{"compound": "CoPd3Si8", "space_group": "Cmmm", "method": "PET-OMat-S (machine-learned potential)", "cell volume [Å³]": 366.8, "number of atoms in the cell": 24}
{"compound": "HfGeO4 (hafnium germanate)", "space_group": "R-3m", "method": "MACE-MPA-0 (machine-learned potential)", "cell volume (hexagonal axes) [Å³]": 182.0, "number of atoms in the cell": 18, "volume per atom [Å³]": 10.11}